DFT results

* Ba2Pd4Sb2Te (P-3m1): r2SCAN meta-GGA unit cell volume (Z = 1) 237.2 Å³
* NiCo₃Si₈ (Cmmm): DFT (PBEsol) unit cell volume (Z = 2) 301.5 Å³, volume per atom 12.56 Å³